Calculated properties

triclinic Bi₂NiSiS₆ (space group P1); r2SCAN+rVV10; highest magnetic moment on any atom: 1.42 μB; net magnetization: 0.00 T; energy by which FM order is favored over the best competing order: -27 meV per magnetic atom
orthorhombic Cs₂ZnCl₃F₂ (space group Amm2); r2SCAN; maximum distance from Zn to its first-shell neighbors: 2.392 angstrom
tetragonal Pd-Ag-Au compound Pd₄Ag₄Au₅ (space group I4/m); r2SCAN; reflectance (λ = 450 nm): 55 %; reflectance (λ = 550 nm): 61 %; reflectance (λ = 633 nm): 65 %; reflectance (λ = 650 nm): 65 %
tetragonal ordered BaZr₀.₁₂₅Ti₀.₈₇₅O₃(110) surface (space group I4mm), outermost layer a half layer of O, subsurface Ba₄Ti₄O₄, from the bulk band edges; r2SCAN; surface ionization potential: 5.24 eV
Hf2PtS6 (space group P-3m1), +2% uniaxial strain along [11-20]; HSE06+D3; a: 3.587 angstrom; cell parameter along the c axis: 17.22 angstrom; calculated density: 6.365 g cm⁻³; average nearest-neighbor distance: 2.473 angstrom; shortest center-to-vertex distance in the S coordination polyhedron: 2.379 angstrom; maximum distance from S to its first-shell neighbors: 2.537 angstrom
Sr2PdPtGe6 (space group Amm2); BEEF-vdW; density of states within about 0.2 eV of the Fermi energy: 0.379 states/eV per atom
Y2NbRuSi2 (space group P-4m2); r2SCAN; stiffness matrix element C11: 159 GPa; stiffness matrix element C12: 110 GPa; stiffness matrix element C13: 67.5 GPa; stiffness matrix element C33: 179 GPa; stiffness matrix element C44: 55.7 GPa; stiffness matrix element C66: 66.3 GPa
bilayer with ZrNBr on top of HfS₂; r2SCAN+rVV10 with HSE06 band edges; CBO (ZrNBr relative to HfS₂): 0.470 eV
cubic V-Mn-Fe-Ga compound VMnFeGa (space group F4̄3m); PBEsol; bulk modulus B: 235 GPa
tetragonal CdBr₂ (cadmium(II) bromide) (space group I4̄2d); GAM; V/N: 37.8 Å3/atom
orthorhombic Sr₂ScGaSe₅ (strontium scandium gallium selenide) (space group Cmc2₁), elements: metals; r2SCAN; energy cost of the most favourable interchange of two atoms of different species: 1.45 eV
tetragonal Nb₅S₄ (niobium sulfide) (space group I4/m); r2SCAN; ωp: 3.10 eV; RMS Fermi velocity: 3.46 ×10⁵ m/s; product of resistivity and mean free path: 20.8 ×10⁻¹⁶ Ω m²; smallest principal plasma frequency: 2.58 eV; maximum Drude plasma frequency: 3.94 eV; ρ × λ (best axis): 13.5 ×10⁻¹⁶ Ω m²
monoclinic ordered K₁.₅Li₀.₅USe₃ (space group C2/m); r2SCAN+rVV10; net magnetization: 0.14 T; spin polarization at EF: 100 %
triclinic C₁₃H₁₀INO₄ (space group P1̄); r2SCAN+rVV10; I quadrupolar coupling constant CQ (absolute value): 1918 MHz; highest-frequency I NQR line: 573 MHz
monoclinic CaSb₃ (calcium antimonide) (space group C2/m); r2SCAN+rVV10; colour parameter L*: 79; CIE a*: -2; b*: -1; C*: 2
monoclinic SnTeSe (space group C2/m); r2SCAN+rVV10; shear elastic modulus: 15.3 GPa; elastic modulus (E): 39.0 GPa; Poisson's ratio: 0.28; calculated density: 6.09 g cm⁻³; bulk modulus −V(∂P/∂V): 22.7 GPa; Ranganathan–Ostoja-Starzewski anisotropy index: 3.4